Calculated properties

Calculations on Sr2PtZn2 in No. 12 with DFT-r2SCAN yield an elastic constant (C46) of 1.2 GPa.
With DFT-r2SCAN, we obtain for LaIrAl11 in C2/m an elastic constant (C46) of -15.5 GPa.
Calculations on Zr2Cu3Al in No. 194 with DFT-r2SCAN yield an elastic constant (C11) of 226 GPa, an elastic constant (C12) of 85.1 GPa, an elastic constant (C13) of 76.7 GPa, an elastic constant (C33) of 223 GPa and an elastic constant (C44) of 60.3 GPa.
Calculations on C4H10ClNO3 in P21 with r²SCAN+rVV10 yield an elastic constant (C44) of 4.0 GPa, an elastic constant (C55) of 2.1 GPa, an elastic constant (C66) of 7.9 GPa, an elastic constant (C15) of 1.9 GPa, an elastic constant (C25) of 1.0 GPa and an elastic constant (C35) of 2.5 GPa.